Simulation summary

Formula  Space group  Case  Functional  Remark  Result
cubic AuCo4Zr  #216  Al substituting for Co (AlCo), site fraction 1/16  PBEsol+DMFT  -  largest local d moment surviving at long times in the paramagnet 0.717 μ_B; maximum short-time (τ = 0) d-shell moment 1.567 μ_B
orthorhombic Ga4Ag4Ca3  #71  -  r2SCAN meta-GGA  -  density of electronic states at εF 0.44 per eV per atom
orthorhombic VBiCaO5  #61  (010) facet, outermost layer Bi, subsurface O  r2SCAN meta-GGA  -  outward displacement of the outermost Bi atoms relative to the slab centre -0.12 Å
orthorhombic Sn3TiO8  #71  Sb substituting for Sn (SbSn), 2b (0, 0.5, 0.5)  DD-RSH-CAM  further charges may be stable  zero-phonon line for hole capture in charge state 0 3.57 eV; E_rel (h⁺ capture at q = 0) 0.97 eV; average phonon energy ⟨ħω⟩ for hole trapping at a defect of charge 0 79 meV; lower-bound estimate of the Huang–Rhys parameter S for hole trapping in charge state 0 12.3; ΔEb (classical, nonradiative hole capture, q = 0) 1.76 eV; emission maximum assuming radiative hole capture by a center of charge 0 2.61 eV
rhombohedral CdCN2  #166  -  DFT (PBEsol)  -  static εr 11.7
monoclinic Os4Sr7O19  #12  (100) facet, outermost layer 2 O, subsurface Sr  r2SCAN meta-GGA  -  γ_surf 0.67 J/m2
hexagonal Rh6MoNb  #187  -  r2SCAN meta-GGA  -  minimum Rh–Rh interatomic distance 2.69 Å; nearest-neighbour bond length d(Mo–Rh) 2.70 Å; nearest-neighbour bond length d(Nb–Rh) 2.71 Å
triclinic Ti7Fe9O24  #1  -  r²SCAN+U  -  nearest-neighbour bond length d(Ti–O) 1.86 Å; nearest-neighbour bond length d(Fe–O) 1.94 Å
orthorhombic In3Au2CuY2Ca  #38  -  r2SCAN meta-GGA  -  plasma frequency ωp 4.02 eV; root-mean-square Fermi velocity 5.65 ×10⁵ m/s; product of electrical resistivity ρ and carrier mean free path λ 18.3 ×10⁻¹⁶ Ω m²; plasma frequency along the direction where it is lowest 2.96 eV; highest plasma frequency ωp in any direction 5.48 eV; resistivity × MFP along the best axis 10.5 ×10⁻¹⁶ Ω m²
cubic RuMn4Nb  #216  -  r2SCAN meta-GGA  -  minimum Mn–Mn interatomic distance 2.41 Å; nearest-neighbour bond length d(Mn–Ru) 2.84 Å; nearest-neighbour bond length d(Nb–Mn) 2.84 Å
orthorhombic Au3Ag2La2  #63  -  r2SCAN meta-GGA  -  resistivity–mean free path product along the worst axis 25.7 ×10⁻¹⁶ Ω m²
monoclinic MoCrP8  #5  -  PET-OMat-S (machine-learned potential)  -  lowest zone-centre optic mode frequency (negative when imaginary) 139.2 cm^-1